Computed values

Calculations on pyrite CoS<sub>2</sub> with PBE+D3 yield a unit cell volume of 160.4 Å³, a number of atoms in the cell of 12 and a volume per atom of 13.37 Å³.
With PBE+U, we obtain for the lithium calcium vanadium oxide LiCa<sub>2</sub>V<sub>3</sub>O<sub>9</sub> (C2) a unit cell volume (Z = 2) of 331.2 Å³.